Calculated properties

At the HSE06+D3 level, HfBrCl in R3m shows a cell volume (hexagonal axes, Z = 3) of 192.6 Å³.

According to r2SCAN+rVV10, rock salt hafnium(III) nitride in Fm-3m has a cell volume (8 atoms) of 92.00 Å³ and a volume per atom of 11.50 Å³.

According to hybrid DFT (HSE06), Mg1 O5 Sn2 in C2/c has a cell volume (Z = 4) of 379.5 Å³ and a volume per atom of 11.86 Å³.

At the PBEsol+D3 level, GeO2 in C2/c shows a cell volume of 337.6 Å³ and a number of formula units Z of 8.

According to DFT (PBE), Ag2 Ni1 Pt1 in P3m1 has a cell volume of 62.31 Å³ and a number of formula units Z of 1.

At the DFT (r2SCAN) level, RbCa2ReN4 in Pmn21 shows a cell volume of 289.0 Å³ and a number of atoms in the cell of 16.

At the MS1 level, B2 PdMg shows a cell volume (2 atoms) of 31.23 Å³.

According to SCAN, Ag1 Ni2 Sn1 in F-43m has a cell volume of 230.4 Å³ and a number of atoms in the cell of 16.

According to DFT (r2SCAN), B1 Cu2 In1 Se4 in I-4 has a cell volume of 329.4 Å³ and a number of formula units Z of 2.

According to DFT (LDA), H6 Lu1 Rh1 in R-3m has a cell volume (hexagonal axes, 24 atoms) of 176.8 Å³ and a volume per atom of 7.366 Å³.

At the PET-OMat-S (machine-learned potential) level, O5 Se1 Sr1 Zn1 in C2/c shows a cell volume of 412.8 Å³ and a number of atoms in the cell of 32.

According to SevenNet-0+D3(BJ) (machine-learned potential), δ-CdI2O6 has a cell volume (36 atoms) of 557.4 Å³.

According to DFT (r2SCAN), Ga1 Y1 Zn11 in C2/m has a cell volume (26 atoms) of 397.8 Å³.

At the PET-MAD-S 1.6 (machine-learned potential) level, Cd1 Pb3 S2 Se2 in R-3m shows a cell volume (hexagonal axes) of 630.4 Å³ and a number of atoms in the cell of 24.

According to PET-OMat-S (machine-learned potential), C5 Nb2 Ta8 in C2/m has a cell volume (30 atoms) of 420.3 Å³.

At the DFT (r2SCAN) level, NiIr2S4 in Fd-3m shows a cell volume of 934.6 Å³ and a number of formula units Z of 8.